Calculated properties

We ran r2SCAN+rVV10 on Cr(110) in contact with N-terminated TaN(10−12) (tungsten carbide type) and found that its work of separation is 3.33 J/m², its work of adhesion (at most twice the metal's surface energy) is 3.33 J/m², its contact angle is 86.4 degrees and its spacing is 1.34 Å. We ran r2SCAN+rVV10 on the 1T-PdTe<sub>2</sub>(0001)/cubic SnTe(111) interface (remark: this method failed a lab check: work of separation) and found that its work of separation is 0.400 J/m². We ran r2SCAN+rVV10 on the tetragonal Ga<sub>2</sub>AsP(100) [zincblende (110)]/orthorhombic Sb<sub>2</sub>S<sub>3</sub>(100) interface and found that its work of separation is 0.351 J/m², its shortest distance across is 2.48 Å and its interface dipole is 0.797 eV. We ran r2SCAN+rVV10 on the tetragonal Ta<sub>2</sub>Se(001)/cubic YN(100) interface (remark: this method failed a lab check: work of separation) and found that its work of separation is 0.60 J/m². We ran r2SCAN+rVV10 on P42/n Ag4SiO4(101) on P63mc MgTe(10-10) and found that its work of separation is 1.30 J/m², its shortest distance across is 1.92 Å and its interface dipole is -0.37 eV. When the fcc Ni(111)/hexagonal Co(0001) interface is calculated with r2SCAN+rVV10, the work of separation is 5.03 J/m², the shortest distance across is 2.46 Å and the contact potential is -0.13 eV. We ran r2SCAN+rVV10 on Cd(0001) in contact with rock salt-structured ZrN(110) and found that its work of separation is 1.98 J/m², its work of adhesion (at most twice the metal's surface energy) is 0.919 J/m², its contact angle is 0 degrees and its spacing is 2.49 Å. We ran r2SCAN+rVV10 on the tetragonal LaOCl(001)/tetragonal ThOS(001) interface and found that its work of separation is 0.914 J/m², its shortest distance across is 3.03 Å and its interface dipole is -0.220 eV. When C2/c Ta2O5(100) on P21 Te2O5(001) is calculated with r2SCAN+rVV10, the work of separation is 1.24 J/m², the shortest distance across is 2.05 Å and the interface dipole is 0.597 eV. We ran r2SCAN+rVV10 on the orthorhombic ScAlN<sub>2</sub>(110) [wurtzite (10-10)]/tetragonal AgYTe<sub>2</sub>(100) interface, lattice match 2 and found that its work of separation is 0.953 J/m², its shortest distance across is 2.09 Å and its interface dipole is -2.30 eV. We ran r2SCAN+rVV10 on the fluorite CaF<sub>2</sub>(110)/perovskite GdGaO<sub>3</sub>(100) interface, lattice match 2 and found that its work of separation is 1.30 J/m², its shortest distance across is 2.21 Å and its interface dipole is -0.706 eV. We ran r2SCAN+rVV10 on the trigonal ZrSe<sub>2</sub>(0001)/monoclinic Nb<sub>2</sub>O<sub>5</sub>(111) interface and found that its work of separation is 0.33 J/m², its shortest distance across is 2.82 Å and its interface dipole is -0.27 eV. We ran r2SCAN+rVV10 on P42/mnm MoO2(101) on R-3 CaPdF6(01-12) (remark: this method failed a lab check: work of separation) and found that its work of separation is 2.68 J/m². We ran r2SCAN+rVV10 on the rhombohedral Ni<sub>3</sub>S<sub>2</sub>(10-11)/orthorhombic AuSn<sub>4</sub>(010) interface and found that its work of separation is 0.87 J/m², its shortest distance across is 2.65 Å and its contact potential is 0.33 eV. We ran r2SCAN+rVV10 on the cubic Ca(100)/tetragonal HfH<sub>2</sub>(101) interface and found that its work of separation is 1.19 J/m², its shortest distance across is 2.31 Å and its contact potential is -0.946 eV. We ran r2SCAN+rVV10 on the rutile RuO<sub>2</sub>(101)/monoclinic CaGa<sub>4</sub>O<sub>7</sub>(100) interface (remark: this method failed a lab check: work of separation) and found that its work of separation is 1.98 J/m². We ran r2SCAN+rVV10 on the tetragonal HgCdTe<sub>2</sub>(100) [zincblende (110)]/cubic InSb(110) interface, lattice match 2 and found that its work of separation is 0.89 J/m², its shortest distance across is 2.78 Å and its interface dipole is 0.06 eV. When the orthorhombic Ca<sub>2</sub>SnO<sub>4</sub>(010)/hexagonal GaN(0001)A interface is calculated with r2SCAN+rVV10, the work of separation is 2.72 J/m², the shortest distance across is 1.88 Å and the interface dipole is -1.07 eV. When Al<sub>3</sub>Sc(111) in contact with Al-terminated 211 MAX-structured Nb<sub>2</sub>AlC(0001) is calculated with r2SCAN+rVV10, the work of separation is 2.59 J/m², the work of adhesion (at most twice the metal's surface energy) is 2.59 J/m², the contact angle is 44 degrees and the spacing is 2.40 Å. We ran r2SCAN+rVV10 on Pa-3 MgTe2(110) on P21/c As2S3(010) and found that its work of separation is 0.27 J/m², its shortest distance across is 2.75 Å and its interface dipole is 0.19 eV. When the orthorhombic CuTe(001)/c-BN(110) interface is calculated with r2SCAN+rVV10 (remark: this method failed a lab check: work of separation), the work of separation is 0.31 J/m². We ran r2SCAN+rVV10 on the tetragonal Ga<sub>2</sub>AsP(100) [zincblende (110)]/tetragonal ScVO<sub>4</sub>(101) interface and found that its work of separation is 0.65 J/m², its shortest distance across is 2.00 Å and its interface dipole is 0.87 eV. We ran r2SCAN+rVV10 on Fm-3m KF(100) on Immm CsO(011) and found that its work of separation is 0.183 J/m², its shortest distance across is 3.25 Å and its interface dipole is 0.335 eV. We ran r2SCAN+rVV10 on the cubic TiC(100)/fcc Ni(100) interface and found that its work of separation is 3.57 J/m², its shortest distance across is 1.97 Å and its contact potential is -0.43 eV.